r²SCAN run on LuMgAl in P-62m, No. 189 finished: solar absorption efficiency of a flat surface = 36 %, plasmonic FOM (−Re ε/Im ε) at 532 nm = 0.56, R(532 nm) = 65 %, visible light transmission (VLT) at 10 nm film thickness = 19 %
r²SCAN run on MoAlB MAB phase finished: solar absorption efficiency of a flat surface = 53 %, plasmonic FOM (−Re ε/Im ε) at 250 nm = 0.08, R(250 nm) = 54 %, visible light transmission (VLT) at 10 nm film thickness = 24 %, ΔR between polarizations at 250 nm = 6 points, plasma frequency anisotropy ω_p,mid/ω_p,max along the principal axes = 0.72
r²SCAN run on RhSn₄ in P3₁21, No. 152 finished: solar absorption efficiency of a flat surface = 37 %, plasmonic FOM (−Re ε/Im ε) at 532 nm = 0.16, R(532 nm) = 63 %, visible light transmission (VLT) at 10 nm film thickness = 12 %, ΔR between polarizations at 532 nm = 1 points, plasma frequency anisotropy ω_p,mid/ω_p,max along the principal axes = 0.67
r²SCAN run on BaPd₂InSn in P4/nmm, No. 129 finished: solar absorption efficiency of a flat surface = 35 %, plasmonic FOM (−Re ε/Im ε) at 532 nm = 1.06, R(532 nm) = 63 %, visible light transmission (VLT) at 10 nm film thickness = 45 %
r²SCAN run on Hf3TcCl2 in P4mm finished: solar absorption efficiency of a flat surface = 57 %, plasmonic FOM (−Re ε/Im ε) at 633 nm = 0.00, R(633 nm) = 43 %, visible light transmission (VLT) at 10 nm film thickness = 27 %
r²SCAN run on PtGe₂ (platinum digermanide) in Fm-3m, No. 225 finished: solar absorption efficiency of a flat surface = 39 %, plasmonic FOM (−Re ε/Im ε) at 300 nm = 0.11, R(300 nm) = 46 %, visible light transmission (VLT) at 10 nm film thickness = 20 %, ΔR between polarizations at 300 nm = 0 points, plasma frequency anisotropy ω_p,mid/ω_p,max along the principal axes = 1
r²SCAN run on ThNiSi in P6₃/mmc, No. 194 finished: solar absorption efficiency of a flat surface = 47 %, plasmonic FOM (−Re ε/Im ε) at 633 nm = 0.00, R(633 nm) = 49 %, ΔR between polarizations at 633 nm = 1 points, plasma frequency anisotropy ω_p,mid/ω_p,max along the principal axes = 1
r²SCAN run on ordered Mg₀.₆Cd₀.₄ in P4/mbm, No. 127 finished: solar absorption efficiency of a flat surface = 13 %, plasmonic FOM (−Re ε/Im ε) at 250 nm = 4.70, R(250 nm) = 85 %, visible light transmission (VLT) at 10 nm film thickness = 21 %
r2SCAN+rVV10 run on NaBaPo₃ in Cmcm, No. 63 finished: solar absorption efficiency of a flat surface = 55 %, plasmonic FOM (−Re ε/Im ε) at 555 nm = 2.80, R(555 nm) = 40 %, visible light transmission (VLT) at 10 nm film thickness = 94 %, ΔR between polarizations at 555 nm = 89 points
r²SCAN run on Mg₄In₄Sn in I4/mmm, No. 139 finished: solar absorption efficiency of a flat surface = 14 %, plasmonic FOM (−Re ε/Im ε) at 633 nm = 1.81, R(633 nm) = 87 %, visible light transmission (VLT) at 10 nm film thickness = 15 %
r²SCAN run on CaMg₂Sn₂ in I4/mmm, No. 139 finished: solar absorption efficiency of a flat surface = 33 %, plasmonic FOM (−Re ε/Im ε) at 300 nm = 1.08, R(300 nm) = 66 %, visible light transmission (VLT) at 10 nm film thickness = 21 %
r2SCAN+rVV10 run on Ti₂NbAu in P4₂/mmc, No. 131 finished: solar absorption efficiency of a flat surface = 33 %, plasmonic FOM (−Re ε/Im ε) at 633 nm = 0.53, R(633 nm) = 68 %, visible light transmission (VLT) at 10 nm film thickness = 20 %, ΔR between polarizations at 633 nm = 2 points, average interband ε_2 from 800 to 2500 nm = 64.7
r²SCAN run on Sc₄Se₄S in I4/m, No. 87 finished: solar absorption efficiency of a flat surface = 65 %, visible light transmission (VLT) at 200 nm film thickness = 10 %
r2SCAN+rVV10 run on BaIn₂Te in Cmcm, No. 63 finished: solar absorption efficiency of a flat surface = 43 %, plasmonic FOM (−Re ε/Im ε) at 555 nm = 0.04, R(555 nm) = 60 %, ΔR between polarizations at 555 nm = 33 points
r²SCAN run on Sc₂PbC MAX phase finished: solar absorption efficiency of a flat surface = 48 %, plasmonic FOM (−Re ε/Im ε) at 800 nm = 0.00, R(800 nm) = 54 %, visible light transmission (VLT) at 10 nm film thickness = 31 %, ΔR between polarizations at 800 nm = 19 points, plasma frequency anisotropy ω_p,mid/ω_p,max along the principal axes = 1
r²SCAN run on AuCu3-type LuGa₃ finished: solar absorption efficiency of a flat surface = 27 %, plasmonic FOM (−Re ε/Im ε) at 633 nm = 0.39, R(633 nm) = 69 %
r²SCAN run on Y₂PdGe₃ in P6/mmm, No. 191 finished: solar absorption efficiency of a flat surface = 50 %, plasmonic FOM (−Re ε/Im ε) at 633 nm = 0.00, R(633 nm) = 51 %, visible light transmission (VLT) at 10 nm film thickness = 21 %, ΔR between polarizations at 633 nm = 14 points, plasma frequency anisotropy ω_p,mid/ω_p,max along the principal axes = 0.98
r2SCAN+rVV10 run on shandite-type Ni₃Sn₂S₂ finished: solar absorption efficiency of a flat surface = 47 %, plasmonic FOM (−Re ε/Im ε) at 1064 nm = 0.00, R(1064 nm) = 55 %, visible light transmission (VLT) at 10 nm film thickness = 34 %, ΔR between polarizations at 1064 nm = 18 points, plasma frequency anisotropy ω_p,mid/ω_p,max along the principal axes = 1
r²SCAN run on Nb₈C₇ in Fm-3m, No. 225 finished: solar absorption efficiency of a flat surface = 42 %, plasmonic FOM (−Re ε/Im ε) at 633 nm = 0.00, R(633 nm) = 51 %, visible light transmission (VLT) at 10 nm film thickness = 22 %, ΔR between polarizations at 633 nm = 0 points, plasma frequency anisotropy ω_p,mid/ω_p,max along the principal axes = 1
r²SCAN run on MgZnGe in P4/nmm, No. 129 finished: solar absorption efficiency of a flat surface = 49 %, plasmonic FOM (−Re ε/Im ε) at 250 nm = 1.59, R(250 nm) = 74 %, visible light transmission (VLT) at 10 nm film thickness = 14 %, ΔR between polarizations at 250 nm = 2 points, plasma frequency anisotropy ω_p,mid/ω_p,max along the principal axes = 1
r²SCAN run on Li₂In₃ in P4/nmm, No. 129 finished: solar absorption efficiency of a flat surface = 19 %, plasmonic FOM (−Re ε/Im ε) at 532 nm = 1.44, R(532 nm) = 79 %, visible light transmission (VLT) at 10 nm film thickness = 18 %, ΔR between polarizations at 532 nm = 14 points, plasma frequency anisotropy ω_p,mid/ω_p,max along the principal axes = 1
r²SCAN run on LiMg₂Au in F-43m, No. 216 finished: solar absorption efficiency of a flat surface = 23 %, plasmonic FOM (−Re ε/Im ε) at 633 nm = 0.76, R(633 nm) = 66 %, visible light transmission (VLT) at 10 nm film thickness = 28 %, ΔR between polarizations at 633 nm = 0 points, plasma frequency anisotropy ω_p,mid/ω_p,max along the principal axes = 1
r2SCAN+rVV10 run on Tl₃Ag₂Te₆ in I4/mmm, No. 139 finished: solar absorption efficiency of a flat surface = 43 %, plasmonic FOM (−Re ε/Im ε) at 633 nm = 0.00, R(633 nm) = 57 %, visible light transmission (VLT) at 10 nm film thickness = 70 %, ΔR between polarizations at 633 nm = 44 points
r²SCAN run on Ta₃W₅ReRu in P4mm, No. 99 finished: solar absorption efficiency of a flat surface = 38 %, plasmonic FOM (−Re ε/Im ε) at 633 nm = 0.09, R(633 nm) = 58 %, visible light transmission (VLT) at 10 nm film thickness = 20 %, ΔR between polarizations at 633 nm = 1 points, average interband ε_2 from 800 to 2500 nm = 57.7